Crystal  Symmetry  Method  Result
C₅H₆BrClN₄  C2/c  r2SCAN+rVV10  E_form -0.1 eV per atom
AsLuP₄  P2₁/m  r2SCAN+rVV10  average volume per atom 20 Å³/atom